Computed values

orthorhombic Cr5RuRh6 [Immm]; DFT-r2SCAN; mean Bader basin volume (Cr): 10.3 Å³; mean Bader basin volume (Ru): 14.6 Å³; mean Bader basin volume (Rh): 16.1 Å³
monoclinic CaNb2O6 [C2/m]; DFT-r2SCAN; elastic constant (C44): 52.5 GPa; elastic constant (C55): 68.1 GPa; elastic constant (C66): 46.4 GPa; elastic constant (C15): 23.2 GPa; elastic constant (C25): 5.2 GPa; elastic constant (C35): -5.4 GPa
monoclinic Rh4GeSb3 [Pm]; DFT-r2SCAN; energy of formation: -0.5 eV/atom
orthorhombic La2PdSe3 [Pnma]; r2SCAN+rVV10; lattice thermal conductivity along a at 300 K by the Boltzmann equation in r2SCAN: 0.59 W/(m K); lattice thermal conductivity along b at 300 K by the Boltzmann equation in r2SCAN: 1.02 W/(m K); lattice thermal conductivity along c at 300 K by the Boltzmann equation in r2SCAN: 0.59 W/(m K); free path beyond which half of the heat is carried at 300 K by the Boltzmann equation in r2SCAN: 5.0 nm; mean lattice thermal conductivity with one isotope of each element at 300 K by the Boltzmann equation in r2SCAN: 0.74 W/(m K); share of the heat-carrying phonons' scattering that is by four-phonon collisions at 300 K by the Boltzmann equation in r2SCAN: 20.0 %
tetragonal Ca3Ag4In [P4/mmm]; DFT-r2SCAN; reflectance (450 nm): 68 %; reflectance (550 nm): 70 %; reflectance (633 nm): 71 %; reflectance (650 nm): 73 %
monoclinic Rb2Cu3CrF12 [C2/m]; r2SCAN+U; net moment: 0.2 μB/atom
TaCoP [Pnma]; r2SCAN+SOC; orbital moments (spins along c, Co): 0.044 μB
tetragonal LaRhGe2Si [I4mm]; DFT-r2SCAN; mean interband ε2 from 800 to 2500 nm: 28